First-principles data

compound, space group, theory, result
Zn3Ga3Al, "P63/m, hexagonal", r2SCAN meta-GGA, unscreened plasma energy of free electrons 9.63 eV; least unscreened plasma energy over polarisations 9.48 eV; lowest plasmon 13.60 eV; plasmonic quality −ε1/ε2 at 633 nm 4.8; sunlight absorbed by an opaque piece 5 %; daylight through a 10 nm film 10 %
Sr2ZnSn3, "Pmm2, orthorhombic", r2SCAN meta-GGA, unscreened plasma energy of free electrons 3.62 eV; least unscreened plasma energy over polarisations 2.82 eV; lowest plasmon 11.40 eV; sunlight absorbed by an opaque piece 51 %; daylight through a 10 nm film 25 %; width of hyperbolic range 0.00 eV